Ag2NiSe2O6 [R-3m]
functional: PBE+U
cell volume V (hexagonal axes): 451.1 Å³
number of atoms in the cell: 33

HfTiSi2 [Cmmm, #65]
functional: PET-MAD-S 1.6 (machine-learned potential)
unit-cell volume: 127.7 Å³
number of atoms in the cell: 8
volume per atom: 15.96 Å³

La2Ac3Sb3As [P63/mcm]
functional: DFT (r2SCAN)
unit cell volume: 608.2 Å³
number of atoms in the cell: 18
volume per atom: 33.79 Å³

Sr2ZnTeO6 [I4/m, #87]
functional: DFT (r2SCAN)
cell volume: 251.2 Å³
number of atoms in the cell: 20
volume per atom: 12.56 Å³

Na2S2O5 [P2_1/m, #11]
functional: DFT (r2SCAN)
unit-cell volume: 248.8 Å³
number of formula units Z: 2

TaPt3 [Pmmn]
functional: DFT (r2SCAN)
volume of the conventional unit cell: 374.4 Å³
number of formula units Z: 6

NiIr7 [Fm-3m, #225]
functional: DFT (r2SCAN)
volume of the conventional unit cell: 445.1 Å³
number of formula units Z: 4

SnPtS4 [P-4m2, #115]
functional: hybrid DFT (HSE06)
volume of the conventional unit cell: 525.5 Å³
number of atoms in the cell: 24
volume per atom: 21.90 Å³

Ta3MoS8 [Cm, #8]
functional: r2SCAN+rVV10
unit-cell volume (24 atoms): 459.6 Å³

Li2SiWO6 [R3, #146]
functional: MACE-MPA-0 (machine-learned potential)
cell volume (hexagonal axes): 311.5 Å³
number of formula units Z: 3

MnCl6F2 [C2/m, #12]
functional: r2SCAN+rVV10
volume of the conventional unit cell (Z = 2): 385.9 Å³

CaCu2O4 [Pmna, #53]
functional: DFT-PBEsol
conventional cell volume (14 atoms): 169.2 Å³

PdCu2AuSn2 [I4mm]
functional: LAK
volume of the unit cell: 222.0 Å³
number of atoms in the cell: 12

CBrN [Pmmn, #59]
functional: PET-MAD-S 1.6+D3(BJ) (machine-learned potential)
volume of the unit cell: 133.9 Å³
number of atoms in the cell: 6

Ag2Zn3 [R-3m, #166]
functional: hybrid DFT (HSE06)
unit cell volume (hexagonal axes): 236.7 Å³
number of atoms in the cell: 15

LaPd4In2 [I4/mmm, #139]
functional: DFT-PBEsol
unit cell volume (Z = 2): 262.6 Å³

MgCd4Te5 [R3m, #160]
functional: r2SCAN+rVV10
unit cell volume (hexagonal axes): 1031 Å³
number of formula units Z: 3
volume per atom: 34.36 Å³

NbN [Pm-3m, #221]
functional: r2SCAN+SOC
unit cell volume: 76.39 Å³
number of formula units Z: 3
volume per atom: 12.73 Å³

Ru5Co2 [R-3m, #166]
functional: DFT-PBEsol
unit-cell volume (hexagonal axes): 266.4 Å³
number of atoms in the cell: 21
volume per atom: 12.68 Å³

CuBe3AlO5 [R3m, #160]
functional: DFT (r2SCAN)
unit cell volume (hexagonal axes, 30 atoms): 240.3 Å³

Fe2Ni [P-3m1, #164]
functional: EAM (force field)
conventional cell volume (3 atoms): 34.28 Å³
volume per atom: 11.43 Å³

Ag6AsNO8 [P23]
functional: DFT-PBE
volume of the unit cell: 227.2 Å³
number of formula units Z: 1

W3Mo3Al2C4 [P3m1, #156]
functional: DFT (r2SCAN)
volume of the unit cell: 148.5 Å³
number of formula units Z: 1

Zn5CrNi2O8 [P4/mmm, #123]
functional: DFT (r2SCAN)
unit cell volume: 154.2 Å³
number of atoms in the cell: 16